Computed values

Q: What does hybrid DFT (HSE06) give for ordered Ga₀.₇₅Al₀.₂₅N (R3m, no. 160)?
A: The calculated band gap is 3.44 eV.
Measurements on Ga0.75Al0.25N (alloy, amorphous) find an optical gap of 4.1 eV (film, from transmission cutoff near 300 nm, UV-visible transmission).